Computed values

crystal & symmetry & theory & result \\
\hline
Ba2B7O8N3 & C2, #5 & DFT (r2SCAN) & unit cell volume (Z = 2) 507.2 Å³ \\
ZrTi3C2S2 & P3m1, #156 & PET-OMat-S (machine-learned potential) & unit cell volume (8 atoms) 106.1 Å³ \\